DFT results

indium(III) nitride | HSE06 (remark: doubtful: it includes the strain energy of another functional's geometry) | structural energy difference relative to the R3m form -9.22 meV atom⁻¹